DFT results

Formula	Space group	Functional	Total spin moment per formula unit [μB]
monoclinic Al2Se3	Cc	r²SCAN+rVV10	0.00